Formula  Symmetry  Case  Theory  Remark  Result
TlGaSSe  P3m1  +2.25% uniaxial strain along [1-100], other dimensions held  rev-vdW-DF2  -  strain energy 2.477 meV/atom; uniaxial normal stress (compression negative) 1.445 GPa
CsTmZnSe₃  Cmcm  at T = 600 K  r²SCAN+rVV10  -  phonon frequency below which 50% of the heat is carried 39 cm^-1; phonon frequency below which 90% of the heat is carried 104 cm^-1
Ca₂AgGa₁₂  P4/nbm  -  r²SCAN  -  principal EFG component Vzz at the Ca site -0.25 ×10²¹ V/m²; asymmetry parameter of the electric field gradient at Ca 0.22; magnitude of CQ(Ca) 0.250 MHz; highest Ca NQR frequency 0.053 MHz
C₂H₁₀Br₂N₄OS₂  P2/c  -  r²SCAN+rVV10  -  CBM effective mass 3.10 m_0
Sr₃YFe₄Sn₁₂  Pm-3n  double counting: fixed, bands: pbesol, kelvin: 600  PBEsol+DMFT at 600 K with a fixed double counting, paramagnetic  -  computed paramagnetic-phase band gap from dynamical mean-field theory 0.0 eV; mass enhancement m*/m from DFT+DMFT 2.20; Sommerfeld parameter γ per f.u. in dynamical mean-field theory (DMFT) 115.3 mJ/(mol K²); max. long-lived local moment mz (DMFT, PM phase) 1.15 μB; largest unscreened (instantaneous) local moment along one axis within DMFT 2.00 μB
IrMn₇  Fm-3m  uniaxial strain ε = -0.5% along [001]  r²SCAN  doubtful  atomic volume 15.1 A^3/atom
CaZnSnO₄  Imma  -  r²SCAN  -  electron effective mass along [010] 0.31 m_0; electron m* (∥ c) 0.35 m_0; effective mass of electrons along the crystallographic a axis 0.38 m_0
Pd₃CoPtNi₇  Pmm2  -  PET-OMat-S (machine-learned potential)  -  softest optical mode frequency at q = 0 (negative if unstable) 81.32 cm^-1
YPt₃/Ge(110) interface  -  -  r²SCAN  -  areal energy density of the interface 0.11 J/m²
6H hexagonal perovskite Ba₃SrTa₂O₉  -  free carriers (electrons)  r²SCAN + SOC  -  thermoelectric power (TEP) at 300 K with doping of 1e+18 per cubic centimetre -540 μV/K; thermoelectric power (TEP) at 300 K with doping of 1e+19 per cubic centimetre -344 μV/K; thermoelectric power (TEP) at 300 K with doping of 1e+20 per cubic centimetre -165 μV/K; thermoelectric power (TEP) at 300 K with doping of 1e+21 per cubic centimetre -96 μV/K
HfCr5P3  P21/m  -  r²SCAN  -  principal EFG component Vzz at the Hf site -11.5 ×10²¹ V/m²; asymmetry parameter of the electric field gradient at Hf 0.15; magnitude of CQ(Hf) 939 MHz; highest Hf NQR frequency 201 MHz
Ca₂In₈Bi  P4/mmm  -  r²SCAN  -  elastic stiffness constant C11 56.6 GPa; elastic stiffness constant C12 23.2 GPa; elastic stiffness constant C13 35.4 GPa; elastic stiffness constant C33 64.0 GPa; elastic stiffness constant C44 13.1 GPa; elastic stiffness constant C66 20.0 GPa